First-principles data

Co2Zn in #139 by r2SCAN => mean Bader charge (Co) -0.05 e, mean Bader charge (Zn) 0.10 e
K4W2O6S2·3H2O in #15 by r2SCAN => mean Bader charge (K) 0.88 e, mean Bader charge (W) 2.67 e, mean Bader charge (O) -1.16 e, mean Bader charge (H) 0.61 e, mean Bader charge (S) -1.02 e
CsK2LaCl6 in #146 by r2SCAN+rVV10 => mean Bader charge (Cs) 0.88 e, mean Bader charge (K) 0.86 e, mean Bader charge (La) 2.12 e, mean Bader charge (Cl) -0.79 e
ScZr2Fe3 in #123 by r2SCAN => mean Bader charge (Sc) 1.39 e, mean Bader charge (Zr) 1.18 e, mean Bader charge (Fe) -1.25 e
SrTeBr6 in #12 by r2SCAN+rVV10 => mean Bader charge (Sr) 1.60 e, mean Bader charge (Te) 1.47 e, mean Bader charge (Br) -0.51 e
orthorhombic perovskite PbZrO3 in #55 by r2SCAN => mean Bader charge (Pb) 1.37 e, mean Bader charge (Zr) 2.67 e, mean Bader charge (O) -1.35 e
FeCoRhPt in #119 by r2SCAN => mean Bader charge (Fe) 0.77 e, mean Bader charge (Co) 0.46 e, mean Bader charge (Rh) -0.37 e, mean Bader charge (Pt) -0.87 e
InTe in P63/mmc by r2SCAN+rVV10 => mean Bader charge (In) 0.57 e, mean Bader charge (Te) -0.57 e
YMgRh4Sb2 in #166 by r2SCAN => mean Bader charge (Y) 1.74 e, mean Bader charge (Mg) 1.61 e, mean Bader charge (Rh) -0.94 e, mean Bader charge (Sb) 0.20 e
ScCoB in Pnma by r2SCAN => mean Bader charge (Sc) 1.59 e, mean Bader charge (Co) -0.62 e, mean Bader charge (B) -0.97 e
RaCaOsO6 in #149 by r2SCAN => mean Bader charge (Ra) 1.75 e, mean Bader charge (Ca) 1.60 e, mean Bader charge (Os) 2.99 e, mean Bader charge (O) -1.06 e
C14H15N5O in #2 by r2SCAN+rVV10 => mean Bader charge (C) 0.39 e, mean Bader charge (H) 0.09 e, mean Bader charge (O) -1.23 e, mean Bader charge (N) -1.10 e
Sr2NiPt3Sb4 in P-4m2 by r2SCAN => mean Bader charge (Sr) 1.44 e, mean Bader charge (Ni) -0.18 e, mean Bader charge (Pt) -1.14 e, mean Bader charge (Sb) 0.18 e
ScPd9Ag2 in #123 by r2SCAN => mean Bader charge (Sc) 1.67 e, mean Bader charge (Pd) -0.22 e, mean Bader charge (Ag) 0.16 e
LiHgCl3 in #36 by r2SCAN+rVV10 => mean Bader charge (Li) 0.91 e, mean Bader charge (Hg) 0.93 e, mean Bader charge (Cl) -0.61 e
Ca2Pt4InGa3 in #115 by r2SCAN => mean Bader charge (Ca) 1.47 e, mean Bader charge (Pt) -1.21 e, mean Bader charge (In) 0.59 e, mean Bader charge (Ga) 0.44 e
Eu2Ge in Pnma by r2SCAN => mean Bader charge (Eu) 1.09 e, mean Bader charge (Ge) -2.18 e
WZ AlAs by r2SCAN => mean Bader charge (Al) 2.08 e, mean Bader charge (As) -2.08 e
Ta4ZnAlC2 in #187 by r2SCAN => mean Bader charge (Ta) 1.20 e, mean Bader charge (Zn) -0.58 e, mean Bader charge (Al) -0.18 e, mean Bader charge (C) -2.02 e
CaCo2Zn9 in #141 by r2SCAN => mean Bader charge (Ca) 1.41 e, mean Bader charge (Co) -0.29 e, mean Bader charge (Zn) -0.09 e
SmFe2Ge2 in #139 by r2SCAN => mean Bader charge (Sm) 1.52 e, mean Bader charge (Fe) 0.18 e, mean Bader charge (Ge) -0.94 e
LaPt2Al2 in #129 by r2SCAN => mean Bader charge (La) 1.63 e, mean Bader charge (Pt) -2.61 e, mean Bader charge (Al) 1.80 e
SrPu2H8 in #12 by r2SCAN => mean Bader charge (Sr) 1.48 e, mean Bader charge (Pu) 1.72 e, mean Bader charge (H) -0.61 e
Ca2RuRhSi2 in #115 by r2SCAN => mean Bader charge (Ca) 1.35 e, mean Bader charge (Ru) -1.03 e, mean Bader charge (Rh) -1.11 e, mean Bader charge (Si) -0.28 e
Y4SiAs2S in #10 by r2SCAN => mean Bader charge (Y) 1.79 e, mean Bader charge (Si) -1.98 e, mean Bader charge (As) -1.83 e, mean Bader charge (S) -1.53 e
Ba3Ni4Ga2 in #12 by r2SCAN => mean Bader charge (Ba) 1.09 e, mean Bader charge (Ni) -0.68 e, mean Bader charge (Ga) -0.27 e
CuTi4S8 in #166 by r2SCAN => mean Bader charge (Cu) 0.71 e, mean Bader charge (Ti) 1.82 e, mean Bader charge (S) -1.00 e
BaCa2ZnS4 in #63 by r2SCAN => mean Bader charge (Ba) 1.51 e, mean Bader charge (Ca) 1.52 e, mean Bader charge (Zn) 0.89 e, mean Bader charge (S) -1.36 e
La7Ni5In6Ge3 in #174 by r2SCAN => mean Bader charge (La) 1.38 e, mean Bader charge (Ni) -0.76 e, mean Bader charge (In) -0.43 e, mean Bader charge (Ge) -1.11 e
elpasolite Cs2LiEuCl6 by r2SCAN+rVV10 => mean Bader charge (Cs) 0.88 e, mean Bader charge (Li) 0.92 e, mean Bader charge (Eu) 1.98 e, mean Bader charge (Cl) -0.78 e
Sr2MgAs2 in Ibam by r2SCAN+rVV10 => mean Bader charge (Sr) 1.42 e, mean Bader charge (Mg) 1.56 e, mean Bader charge (As) -2.20 e
VCoCuGa in #216 by r2SCAN => mean Bader charge (V) 1.02 e, mean Bader charge (Co) -0.66 e, mean Bader charge (Cu) -0.38 e, mean Bader charge (Ga) 0.02 e